Formula  Space group  System  Functional  Remark  Result  lab value
CuZn2GaTe4  I-42m  -  r2SCAN+rVV10  without LO-TO splitting  highest zone-center phonon frequency 205 cm-1  -
α-NaFeO2-type SrHfN2  R-3m  Hf on Sr's site, in the growth that favours it most  r2SCAN with HSE06 band edges  further charges may be stable  formation energy with Fermi level at valence band top (charge +2) -2.40 eV  -
TmCrO4  I4122  -  r2SCAN+U and HSE06  -  strongest infrared line 774 cm-1; strongest infrared line's intensity 2231 km/mol; total infrared intensity 5659 km/mol; highest polar longitudinal frequency 952 cm-1  -
Ti3Mo2Pt  P4/mmm, no. 123  -  r²SCAN  -  width of hyperbolic range 0.00 eV; mean interband ε2 from 800 to 2500 nm 58  -
Sr3Ga3N5  C2/c, no. 15  -  r²SCAN  -  free path beyond which half of the heat is carried at 300 K by the Boltzmann equation in r2SCAN 32.3 nm; share of the heat-carrying phonons' scattering that is by four-phonon collisions at 300 K by the Boltzmann equation in r2SCAN 9.4 %  -
TaO(AsO4)  P4/n, no. 85  temperature: 300 K  r²SCAN  -  cubic forces at classical thermal displacements percent of harmonic 14; four phonon percent of heat carrying phonons scattering 5; tunnelling percent of conductivity 3  -
Ag3NbO4  C2/c  -  r²SCAN  -  theoretical least direct gap 1.62 eV  -
antiperovskite Sc3PbB  -  electron carriers  HSE06 + SOC  -  Seebeck coefficient at 300 K (doping 1e+18 per cm³) 26 μV/K; Seebeck coefficient at 300 K (doping 1e+19 per cm³) 25 μV/K; Seebeck coefficient at 300 K (doping 1e+20 per cm³) 11 μV/K; Seebeck coefficient at 300 K (doping 1e+21 per cm³) -24 μV/K  -
Ba3Sb4O  P21/c, no. 14  -  r2SCAN+rVV10  -  bulk over shear modulus 2.19; longitudinal sound speed 2.92 km/s; transverse sound speed 1.56 km/s; mean sound speed 1.74 km/s; Debye temperature 160 K; minimum lattice thermal conductivity 0.32 W/(m K)  -
CdCl2 (cadmium(II) chloride)  R-3m, no. 166  -  r2SCAN and r2SCAN+rVV10  -  electronic permittivity 3.28; ionic permittivity 3.09; refractive index 1.81; birefringence 0.146; reflectance below the gap 0.083; electronic polarisability 7.62 Å³ per formula unit  refractive index 1.85 (at 589 nm, middle principal value)
Sr2RhRuO6  R-3, no. 148  -  HSE  -  theoretical band gap 1.33 eV  -
PbHfO3 (lead hafnium oxide)  R3m, no. 160  under biaxial strain of -1.5% in the (0001) plane  HSE  -  strain normal to the (0001) plane 1.249 %  -
CsAs3O8  C2/c, no. 15  temperature: 600 K  r²SCAN  -  frequency below which heat is carried (50%) 91 cm-1; frequency below which heat is carried (90%) 390 cm-1  -
Pd3Al7  Im-3m  -  r²SCAN  -  elastic constant (C11) 219 GPa; elastic constant (C12) 68.9 GPa; elastic constant (C44) 49.1 GPa  -
CuCrZrS4  Cm, no. 8  temperature: 300 K  r²SCAN  -  cubic forces at classical thermal displacements percent of harmonic 20; four phonon percent of heat carrying phonons scattering 13; tunnelling percent of conductivity 6  -
PdGeF6  R-3, no. 148  -  r²SCAN  -  distance to the next valence band of its spin 0.00 eV  -
I-42d ZnGeAs2(110) on P-4m2 InGaAs2(112) [zincblende (110)], fit 2  -  -  r2SCAN+rVV10  -  work of separation 1.53 J/m²; shortest distance across 2.43 Å; interface dipole 0.19 eV  -
KInSe2  C2/c, no. 15  -  HSE  -  formation energy -1.05 eV/atom  -
NdCuOSe  P4/nmm, no. 129  -  HSE  4f levels left out  theoretical least direct gap 2.54 eV  -
Au3In  Pmmn, no. 59  under uniaxial strain of -1% in the [001] direction  GGA-PBEsol  -  density of states within about 0.2 eV of the Fermi level 0.313 states/eV per atom; uniaxial stress, positive in tension -0.838 GPa  -
Nb9MoO25  C2, no. 5  -  r2SCAN+U  -  states at the Fermi level 0.16 per eV per atom  -
Ni3Zn4  P63/m, no. 176  -  r²SCAN  -  reflectance (450 nm) 44 %; reflectance (550 nm) 54 %; reflectance (633 nm) 62 %; reflectance (650 nm) 63 %  -
Ba(OH)Br·2H2O  P4/nmm, no. 129  -  r2SCAN+rVV10 and r2SCAN  -  electron Frohlich coupling 3.33; electron polaron binding 151 meV; electron polaron mass 1.5 m_e; mean longitudinal polar phonon 44 meV  -
Ti3C2Si  P63/mmc, no. 194  under +2.25% shear between [11-20] and [0001]  r²SCAN  -  density of states within about 0.4 eV of the Fermi level 0.300 states/eV per atom; energy relative to the unstrained cell 2.933 meV/atom; shear stress 3.526 GPa  -
RbMgH3  R-3m  -  r²SCAN  -  electron density of states mass 0.41 m_e; effective density of conduction states at 300 K 6.7e+18 per cm³; distance to the next conduction band 1.31 eV; hole mass 1.1 m_e; hole density of states mass 2.6 m_e; effective density of valence states at 300 K 1.1e+20 per cm³  -
F-43m BeTe(110) on P-4m2 InGaP2(100) [zincblende (110)], fit 2  -  -  HSE  not checked against measurements  valence offset (film less substrate) 0.20 eV; conduction offset (film less substrate) 0.79 eV  -
marcasite-type osmium ditelluride  -  antimony-on-tellurium substitution (Sb_Te)  HSE  -  transition level above valence band (0/-1) 0.01 eV; transition level below conduction band (0/-1) 1.11 eV  -
CdBe2Se3  Fdd2, no. 43  fluorine-on-selenium substitution (F_Se), 16b site (0.03, 0.42, 0.62), under growth conditions most favorable to the defect  r2SCAN with HSE06 band edges  further charges may be stable  formation energy with Fermi level at valence band top (charge +1) 0.20 eV; formation energy with Fermi level at valence band top (charge 0) 2.00 eV; formation energy with Fermi level at valence band top (charge -1) 3.73 eV  -
CdSe (cadmium(II) selenide)  P63mc, no. 186  temperature: 300 K  r2SCAN+rVV10  -  frequency below which heat is carried in 100 nm grains (50%) 38 cm-1; frequency below which heat is carried in 100 nm grains (90%) 105 cm-1  -
B2AsPS6  R3  -  r2SCAN+rVV10  -  density 2.69 g/cm³; energy above competing phases 56 meV/atom; cohesive energy 4.07 eV/atom  -
RbLuGeS3  P21/m  -  r2SCAN+rVV10  -  energy above hull 24 meV/atom; cohesive energy 4.64 eV/atom; density 4.46 g/cm³  -
Ba6Zn2In  Immm, no. 71  -  r²SCAN  -  theoretical band gap 0.00 eV  -